When Si on the C site (Si$_{C}$) (next to 6 Cr) in TaCrGaC (P$\bar{3}$m1) (sublattice concentration 1/8) is calculated with r²SCAN, the spin polarization near E$_F$ is 34.48 %, the total magnetic moment per cell is 16.13 μ_B and the highest spin magnetic moment among all atomic sites is 2.538 μ_B.